First-principles data

## sodium aluminium hydride (I4_1/a), (101) face, film thickness 4.5 Å
DFT-LDA results
surface ionization energy: 6.5 eV